First-principles data

Holes in YGeF7 (P2_1, no. 4) was studied in r2SCAN+SOC (remark: The holes are so heavy that they may hop rather than move in bands, which the calculation assumes), where its Seebeck coefficient at 600 K (doping 1e+18 per cm³) equals 834 μV/K, its Seebeck coefficient at 600 K (doping 1e+19 per cm³) equals 636 μV/K, its Seebeck coefficient at 600 K (doping 1e+20 per cm³) equals 437 μV/K and its Seebeck coefficient at 600 K (doping 1e+21 per cm³) equals 239 μV/K.
A 2D form of AlSCl (P3m1, no. 156) (number of layers: 1) was studied in r²SCAN (remark: doubtful), where its surface electron affinity equals 4.1 eV.
Within r2SCAN+rVV10, Ba2PtGa (R3m, no. 160) is found to have a magnetic moment of 0.2 μB/atom.
Within AM05, Cu7Ge (Fm-3m, no. 225) is found to have a lowest optical phonon at the zone centre (negative if imaginary) of 124.1 cm⁻¹.
AuInO2 (R-3m, no. 166) was studied in r²SCAN, where its rms displacement along one axis at 298 K (Au) equals 0.096 Å, its rms displacement along one axis at 298 K (In) equals 0.081 Å and its rms displacement along one axis at 298 K (O) equals 0.086 Å.
N-type carriers in Cu2HgIn2S5 (Cm, no. 8) was studied in HSE06+SOC, where its Seebeck coefficient at 900 K (doping 1e+18 per cm³) equals -361 μV/K, its Seebeck coefficient at 900 K (doping 1e+19 per cm³) equals -200 μV/K and its Seebeck coefficient at 900 K (doping 1e+20 per cm³) equals -74 μV/K.
Within r²SCAN, the 99Ru Mössbauer spectrum of Ti5Ru6Zn (Immm, no. 71) is found to have a mean isomer shift against Ru metal of -0.07 mm/s.
Ca3La2Ir3O14 (C2/m, no. 12) was studied in r²SCAN, where its nearest neighbours (Ir–O) equals 1.90 Å, its nearest neighbours (Ca–O) equals 2.22 Å and its nearest neighbours (La–O) equals 2.31 Å.
Within r²SCAN, CuPd3Te6 (R3, no. 146) is found to have a formation energy of -0.2 eV/atom.
Within r²SCAN, Ti3Rh4Zn (P4/mmm, no. 123) is found to have a mean Bader charge (Ti) of 1.50 e, a mean Bader charge (Rh) of -1.19 e and a mean Bader charge (Zn) of 0.27 e.
Within WC, SnGe (P-6m2) (-3% uniaxial strain along [0001], other dimensions held) is found to have a density of states within about 0.2 eV of the Fermi level of 0.054 states/eV per atom.
Within r²SCAN, Mg3Pd2Ga4 (C2/m, no. 12) is found to have a reflectance (450 nm) of 61 %, a reflectance (550 nm) of 63 %, a reflectance (633 nm) of 65 % and a reflectance (650 nm) of 65 %.
B2 SrCd was studied in r²SCAN, where its formation energy equals -0.3 eV/atom.
Within r2SCANh, Sr4Mg4Co3Sn(PO4)8 (P1, no. 1) is found to have a volume of 12 Å³/atom.
Within r²SCAN, the (100) surface of cubic SrHfO3 (Pm-3m) (ending in SrO over HfO2, from the bulk band edges) is found to have a surface ionization energy of 4.7 eV.
Within r²SCAN, ordered W0.875Mo0.125 (Im-3m, no. 229) is found to have a rms displacement along one axis at 0 K (W) of 0.025 Å and a rms displacement along one axis at 0 K (Mo) of 0.029 Å.
Mg3Au2Ge (P4/mmm) was studied in r²SCAN, where its states at Fermi level with spin-orbit coupling equals 0.30 per eV per atom.
pyrochlore Bi2Ru2O7(100) covered by cubic PdCu3(100) was studied in r2SCAN+rVV10, where its shortest distance across equals 1.98 Å.
Within r²SCAN, Ti2Ir3Ga2 (R-3m, no. 166) is found to have a formation energy of -0.8 eV/atom.
Within r2SCAN+rVV10, SnSe3 (P2_1/m, no. 11) (calculated at 300 K) is found to have a frequency below which heat is carried (50%) of 32 cm-1 and a frequency below which heat is carried (90%) of 106 cm-1.
Bi2O2Se (I4/mmm, no. 139) was studied in a thermal average over PBEsol's bands (fitted to HSE06's, with spin-orbit coupling) (remark: not converged), where its holes' conductivity mass on HSE06's bands equals 0.636 mₑ.
Within r2SCAN+rVV10, amorphous tin magnesium gallium oxide (Sn0.71Mg0.22Ga0.07O1.745) (remark: a learned potential made the glass; this method failed its lab check; its conductivities tend to be low) is found to have a Allen-Feldman thermal conductivity (600 K) of 0.986 W/(m K).
Within r²SCAN, a neutral vacant Ga site (Va_Ga) in Fe6GaSi (P4/mmm, no. 123) (in the gallium-rich limit) is found to have a unrelaxed formation energy of 3.06 eV.
Within r²SCAN, pyrochlore Bi2Rh2O7 is found to have a net spin moment (with spin-orbit coupling) of 0.42 μB per formula unit.
Within r2SCAN+rVV10, cubic Sr3SnO(100) covered by body-centered tetragonal In(001) is found to have a work of separation of 1.25 J/m², a shortest distance across of 3.19 Å and a contact potential of 0.97 eV.
Within GGA-PBEsol, Ge substituting for O (next to 4 La) in La2Zr2O7 (Fd-3m) (1 in 28) is found to have a calculated widest gap near the Fermi level of 2.220 eV and a calculated gap between filled and empty levels of 1.396 eV.
Within HISS, Ti substituting for Y (9-fold site) in Y2I3 (C2/m) (1 in 12) is found to have a calculated widest gap near the Fermi level of 0.841 eV, a calculated gap between filled and empty levels of 0.841 eV, a net spin moment of the cell of 1 μB and a largest spin moment on one atom of 1.833 μB.
LaGa3Al2 (P-3m1, no. 164) was studied in r²SCAN (remark: doubtful), where its Drude plasma energy (in the basal plane) equals 6.047 eV and its resistivity times mean free path, ρλ (mean over directions) equals 17.52 10⁻¹⁶ Ω m².
Within r²SCAN, La2ZnSn2 (C2/m, no. 12) is found to have a states at the Fermi level of 0.19 per eV per atom.
The (11-1) surface plane of ordered CuAlTe1.5S0.5 (C2, no. 5) (top layer CuAlTeS, then Al, from the bulk band edges) was studied in r2SCAN+rVV10, where its surface electron affinity equals 3.6 eV.
amorphous Si65Al21B14 oxide was studied in r2SCAN+rVV10 (remark: a learned potential made the glass; the cells have voids), where its Cahill-Pohl minimum thermal conductivity at 300 K equals 1.1 W/(m K), its Cahill-Pohl minimum thermal conductivity at high temperature equals 1.2 W/(m K), its longitudinal speed of sound equals 5.94 km/s and its transverse speed of sound equals 3.48 km/s.
Within r2SCAN+rVV10, β-Mo2N(101) covered by rhombohedral Sb(01-15), fit 2 is found to have a shortest distance across of 2.72 Å and a contact potential of 0.546 eV.